Computed values

1. monoclinic Y4Ni2SnGe4 (C2/m, No. 12): r2SCAN meta-GGA stiffness coefficient c11 162 GPa, stiffness coefficient c12 67.7 GPa, stiffness coefficient c13 41.8 GPa, stiffness coefficient c22 169 GPa, stiffness coefficient c23 67.7 GPa, stiffness coefficient c33 157 GPa
2. tetragonal SrAg2S2 (I4/mmm, No. 139): DFT-LDA cell volume per atom 19.7 A^3/atom
3. hexagonal Zr3CoIr2Al3 (P-62m, No. 189): r2SCAN meta-GGA electric field gradient Vzz at Zr 4.82 ×10²¹ V/m², EFG asymmetry (Zr) 0.28, Zr NQCC (absolute value) 20.5 MHz, highest-frequency Zr NQR line 6.06 MHz, electric field gradient Vzz at Co 5.20 ×10²¹ V/m², EFG asymmetry (Co) 0.02
4. monoclinic La8CN3 (C2/m, No. 12): r2SCAN+rVV10 d(log moment)/d(log volume) 0.36, bulk modulus 43.1 GPa
5. BaCa3Cu (Pm-3m): r2SCAN meta-GGA wavelength of the dip in R(λ) 410 nm, reflectance at the dip 36 %
6. La2Au (P-3m1), on the lattice of La2Ir: PET-OMat-S (machine-learned potential) lowest zone-center optical phonon frequency (negative if imaginary) 64.22 1/cm
7. rhombohedral SrPo2O2(BO3)2 (R-3m, No. 166): r2SCAN+rVV10 frequency of the lowest-lying optical mode -188 1/cm, highest phonon frequency at Γ with the non-analytical term correction 1411 1/cm
8. orthorhombic Ba3TaAs3O (Pnma, No. 62), 600 K: r2SCAN+rVV10 phonon thermal conductivity 1.0 W/mK, lattice thermal conductivity κ_pure of isotopically pure material 1.1 W/mK, lattice contribution to the thermal conductivity with 100 nm grains 0.86 W/mK, phonon thermal diffusivity 0.82 mm²/s, ρc_v 1.28 MJ/(m³ K), Cv-weighted anharmonic phonon linewidth as % of frequency 3.1